{"compound": "KFe2Al3Si2O10(OH)2", "space_group": "P1, triclinic", "method": "HSE06", "calculated smallest direct band-gap energy E_g,dir [eV]": 3.80}
{"compound": "sodium tetrasulfide", "space_group": "I-42d, tetragonal", "method": "HSE06", "high-frequency dielectric constant ε_∞": 4.00, "index of refraction": 2.00, "n_max − n_min": 0.187, "below-gap reflectance": 0.111, "electronic polarizability [Å³ per formula unit]": 8.09}